DFT results

Task: estimate the r2SCAN result for a dilute Sr impurity in Al5Rh2 (P63/mmc) (remark: it replaces Al; with a chemical potential of -0.3 eV for the replaced atom).
Answer: enthalpy of solution from the pure element 1.80 eV

Task: estimate the HSE06+D3(BJ) result for 2H-tantalum disulfide (P63/mmc) (ε_biax = -3% in the (0001) plane).
Answer: theoretical energy gap 0.00 eV

Q: What does HSE06 give for CaCo2F6 (P-31m)?
A: The ε_inf is 2.19, the refractive index (RI) is 1.48, the birefringence Δn is 0.044, the below-bandgap Fresnel reflectance is 0.038 and the α_e is 8.01 Å³ per formula unit.

Q: What does r2SCAN+rVV10 give for Zn2LiCsCl6 (C2/c)?
A: The abs(C_Q) for Li is 0.115 MHz, the frequency of the uppermost Li NQR line is 0.065 MHz, the EFG V_zz (Zn) is -4.16 ×10²¹ V/m², the asymmetry parameter of the electric field gradient at Zn is 0.73, the abs(C_Q) for Zn is 12.3 MHz and the frequency of the uppermost Zn NQR line is 3.40 MHz.